compound, symmetry, case, expt., theory, remark, result
GaRhTaO6, P42nm, -, -, r²SCAN, -, mean combined spin moment of each Rh atom and the polarization it induces 1 μB
TiP3N6, P21, -, -, r²SCAN+rVV10, -, volume per atom 10.4 Å³ per atom
KPrTe2, R-3m, -, -, r²SCAN+rVV10, -, vibrational free energy at 50 K 17 meV/atom; vibrational free energy at 100 K 9 meV/atom; vibrational free energy at 200 K -20 meV/atom; vibrational free energy at 298 K -62 meV/atom; vibrational free energy at 600 K -235 meV/atom; vibrational free energy at 1000 K -524 meV/atom
FeAl6, Cmcm, -, -, r²SCAN, -, mean vibrational wavenumber of the Fe sublattice 233 cm-1; mean vibrational wavenumber of the Al sublattice 262 cm-1
Zr5Pb3, P63/mcm, -, "band gap 0 eV (D8_8, a metal, no gap)", GGA-PBEsol, -, theoretical band-gap energy 0.00 eV
Cs2PtTe2S, P-1, -, -, r²SCAN+rVV10, -, ΔHf -0.92 eV per atom
Ti6C3N2, C2/m, -, -, HSE, -, N(E) within ~0.4 eV of EF 0.272 states/eV per atom
Ca2ZrO4, Pbam, interstitial O, -, r²SCAN with HSE06 band edges, further charges may be stable, (0/+) donor level above the valence band 1.03 eV; (0/+) donor level below the conduction band 4.43 eV; (-/0) acceptor level above the valence band 2.22 eV; (-/0) acceptor level below the conduction band 3.25 eV; (2-/-) double acceptor level above the valence band 2.26 eV; (2-/-) double acceptor level below the conduction band 3.20 eV